DFT results

Calculations on monoclinic CdHgZn2Te3Se in Cm, no. 8 with LDA (remark: doubtful: it includes the strain energy of another functional's geometry) yield an enthalpy of mixing ΔH_mix from the Cm end members CdHgZn2Te4 and CdHgZn2Se4 of 8.457 meV/atom.